{"formula": "Zr4MoC5", "sg": "#166", "xc": "r²SCAN", "states at the Fermi level [per eV per atom]": 0.24}
{"formula": "Zr3Cu2In3", "sg": "#189", "xc": "r²SCAN", "states at the Fermi level [per eV per atom]": 0.73}
{"formula": "Y2Fe2Rh3B4", "sg": "Fmmm", "xc": "r²SCAN", "states at the Fermi level [per eV per atom]": 0.37}
{"formula": "AgTi4Se8", "sg": "#216", "xc": "r²SCAN", "states at the Fermi level [per eV per atom]": 0.22}